Calculated properties

ScY₂MgO (space group P4/mmm) by SevenNet-0 (machine-learned potential) -> unit cell volume 104.9 Å³, number of formula units Z 1
Pd₄Ca₂As₃ (space group I4̄m2) by r2SCAN -> unit cell volume 355.1 Å³, number of formula units Z 2
SiGe (space group P-3m1) by SevenNet-0 (machine-learned potential) -> cell volume 87.91 Å³, number of atoms in the cell 4
Al₂Ga₂As₃P (space group Cmm2) by PBEsol -> cell volume V 354.4 Å³, number of formula units Z 2
SnIrV (space group F4̄3m) by HSE06 -> unit cell volume (12 atoms) 219.2 Å³, volume per atom 18.27 Å³
TaBi₂AsO₈ (space group P2/c) by r2SCAN -> volume of the unit cell 360.5 Å³, number of formula units Z 2
Pt₁₄VTi (space group Imm2) by SevenNet-0 (machine-learned potential) -> volume of the conventional unit cell (Z = 2) 496.1 Å³, volume per atom 15.50 Å³
Mn3B (space group Pnma) by r2SCAN -> unit cell volume (16 atoms) 172.8 Å³, volume per atom 10.80 Å³
CuAu-ordered InCuS2 (space group P-4m2) by PET-OMAD-S (machine-learned potential) -> cell volume V (4 atoms) 83.10 Å³
Y4Hf5N10 (space group R-3m) by PBEsol -> unit cell volume (hexagonal axes, Z = 3) 757.5 Å³, volume per atom 13.29 Å³
ordered Hf₀.₅Ti₀.₅O₂ (space group Pmmm) by PBEsol -> cell volume (12 atoms) 136.5 Å³
ordered Sr₀.₅Ca₁.₅IrAgN (space group Cmmm) by PET-MAD-S 1.6 (machine-learned potential) -> volume of the unit cell 409.2 Å³, number of atoms in the cell 20
antifluorite K₂Se (space group Fm3̄m) by B3LYP -> conventional cell volume 471.4 Å³, number of formula units Z 4
AgLiS (space group F4̄3m) by rSCAN -> cell volume V 214.6 Å³, number of atoms in the cell 12, volume per atom 17.89 Å³
In₃Rh₂NiY₃ (space group P6̄2m) by r2SCAN -> unit cell volume (Z = 1) 185.6 Å³, volume per atom 20.62 Å³
MgVO3 (space group Cmcm) by r2SCAN -> conventional cell volume 277.2 Å³, number of atoms in the cell 20
zinc blende CuF by vdW-DF2 -> volume of the unit cell (Z = 4) 123.8 Å³
TaZrSe₄ (space group C2/m) by r2SCAN+D3(BJ) -> volume of the conventional unit cell (12 atoms) 283.6 Å³, volume per atom 23.63 Å³
SbAlO₃ (space group R3m) by LDA -> cell volume V (hexagonal axes, 15 atoms) 163.9 Å³, volume per atom 10.93 Å³
ordered Hf₀.₅Zr₀.₅SeTe (space group P3̄m1) by rev-vdW-DF2 -> volume of the conventional unit cell 330.7 Å³, number of atoms in the cell 12, volume per atom 27.56 Å³
NbZrSr₂O₆ (space group P4/mmm) by BLYP -> conventional cell volume 144.4 Å³, number of atoms in the cell 10
cubic RbBH₄ (space group F4̄3m) by WC -> unit-cell volume 317.9 Å³, number of formula units Z 4, volume per atom 13.24 Å³
ZrTiNSe (space group R3m) by PBEsol -> volume of the conventional unit cell (hexagonal axes) 169.6 Å³, number of atoms in the cell 12
Cu₂La₂AsO₂Te (space group P4mm) by r2SCAN -> cell volume 155.5 Å³, number of atoms in the cell 8
ZnMg₂S₂Se (space group I4mm) by OFR2 -> volume of the conventional unit cell 212.7 Å³, number of atoms in the cell 12
tetragonal TiBaO₃ (space group P4mm) by LDA -> unit-cell volume 61.42 Å³, number of formula units Z 1, volume per atom 12.28 Å³
NiPtFe₂ (space group P4mm) by MACE-MPA-0 (machine-learned potential) -> unit-cell volume (Z = 3) 154.9 Å³
C₆H₆O₇ (space group P2₁2₁2₁) by PET-MAD-S 1.6+D3(BJ) (machine-learned potential) -> unit-cell volume (Z = 4) 702.5 Å³
ScThAs₂ (space group P4/mmm) by r2SCAN -> cell volume V (4 atoms) 98.79 Å³
Ca2CuZn4Ge3 (space group P-4m2) by PBEsol -> unit cell volume 179.6 Å³, number of atoms in the cell 10
MgH2 (space group Fm-3m) by MS2 -> volume of the unit cell 104.8 Å³, number of atoms in the cell 12
EuK₂SiSe₅ (space group P2₁/c) by RPBE -> volume of the unit cell (Z = 4) 1155 Å³, volume per atom 32.09 Å³